Simulation summary

- Ti3C2O2 (P-3m1): r2SCAN+rVV10 unit cell volume (Z = 2) 149.1 Å³, volume per atom 10.65 Å³
- ZrVN<sub>2</sub> (P4/mmm): DFT (PBE) (remark: not the ground state) cell volume (4 atoms) 43.23 Å³
- V3PdHg8 (P4/mmm): MACE-MPA-0 (machine-learned potential) volume of the conventional unit cell 238.4 Å³, number of formula units Z 1, volume per atom 19.87 Å³
- Sr<sub>3</sub>Ag<sub>6</sub>Sb<sub>5</sub> (Pmmn): r2SCAN+rVV10 unit cell volume (Z = 2) 703.4 Å³, volume per atom 25.12 Å³
- Ru<sub>3</sub>Si<sub>2</sub> (P-6m2): DFT (r2SCAN) volume of the unit cell 73.08 Å³, number of formula units Z 1
- TaSiP (P4/nmm): hybrid DFT (HSE06) cell volume 89.71 Å³, number of atoms in the cell 6
- TiAgCuSn (F-43m): DFT-LDA unit-cell volume 253.8 Å³, number of formula units Z 4
- 2H-copper(I) aluminate (P6<sub>3</sub>/mmc): optB86b-vdW+U unit-cell volume (8 atoms) 80.31 Å³, volume per atom 10.04 Å³
- InZn2 (I4/mmm): AM05 unit cell volume 104.5 Å³, number of formula units Z 2
- LiCu<sub>3</sub>HfTe<sub>4</sub> (P-43m): DFT (r2SCAN) unit cell volume 234.1 Å³, number of formula units Z 1
- B2 ZrRu: DFT-LDA unit cell volume (Z = 1) 33.14 Å³
- Ba5LaIn6 (Immm): DFT (r2SCAN) unit cell volume 892.6 Å³, number of atoms in the cell 24, volume per atom 37.19 Å³
- Sc2HfWO (P4/mmm): AM05 unit-cell volume 80.59 Å³, number of formula units Z 1, volume per atom 16.12 Å³
- W<sub>2</sub>SnMoS<sub>8</sub> (P3m1): r2SCAN+rVV10 conventional cell volume (12 atoms) 229.6 Å³
- HfIn14Sb15 (I-4): r2SCAN+rVV10 cell volume 2085 Å³, number of formula units Z 2, volume per atom 34.75 Å³
- strontium sulphide (R3m): TM conventional cell volume (hexagonal axes) 328.2 Å³, number of atoms in the cell 12, volume per atom 27.35 Å³
- potassium hexafluorophosphate (R-3): optB88-vdW volume of the unit cell (hexagonal axes) 304.9 Å³, number of formula units Z 3
- SbPbF<sub>7</sub> (P-1): r2SCAN+rVV10 unit cell volume (18 atoms) 243.1 Å³
- WAl<sub>3</sub>B<sub>8</sub> (P6/mmm): DFT (r2SCAN) unit cell volume 101.5 Å³, number of formula units Z 1
- lead sulphide (I4/mmm): DFT-LDA volume of the unit cell (4 atoms) 101.1 Å³, volume per atom 25.28 Å³
- Y<sub>2</sub>Co<sub>2</sub>Sn<sub>2</sub>C (C2/m): DFT (r2SCAN) volume of the unit cell (Z = 2) 260.5 Å³
- tetragonal potassium iron bromide KFeBr4 (I-4, no. 82): r2SCAN+U volume of the unit cell (12 atoms) 426.4 Å³, volume per atom 35.53 Å³
- Al<sub>5</sub>PN<sub>2</sub>Sb<sub>2</sub> (Imm2): PET-OMat-S (machine-learned potential) unit cell volume 371.1 Å³, number of atoms in the cell 20
- cubic perovskite CsHgCl<sub>3</sub>: r2SCAN+rVV10 unit cell volume 147.3 Å³, number of atoms in the cell 5
- Er<sub>2</sub>Mo<sub>3</sub>Si<sub>4</sub> (P2<sub>1</sub>/c): DFT (r2SCAN) unit cell volume 296.5 Å³, number of atoms in the cell 18
- Mg2TiVRh4 (Fd-3m): DFT (PBEsol) unit cell volume (Z = 16) 1793 Å³
- YAg5 (F-43m): hybrid DFT (HSE06) unit cell volume 477.5 Å³, number of formula units Z 4
- Y4Zr2C5N (Cm): DFT (r2SCAN) cell volume 358.3 Å³, number of atoms in the cell 24
- Sc<sub>3</sub>Hf<sub>2</sub>Sb<sub>3</sub> (P6<sub>3</sub>/mcm): DFT (r2SCAN) volume of the conventional unit cell 358.7 Å³, number of formula units Z 2
- In<sub>7</sub>GaP<sub>6</sub>As<sub>2</sub> (Pm): MACE-MPA-0+D3(BJ) (machine-learned potential) conventional cell volume (16 atoms) 413.5 Å³
- LaCuSO (R3m): DFT (PBEsol) unit cell volume (hexagonal axes) 264.5 Å³, number of atoms in the cell 12, volume per atom 22.04 Å³
- CaSb<sub>2</sub>O<sub>4</sub> (C2/m): MACE-MPA-0 (machine-learned potential) (remark: doubtful: it relaxed to a cell whose proportions differ from the given one's by over 8%) cell volume (Z = 2) 250.5 Å³, volume per atom 17.89 Å³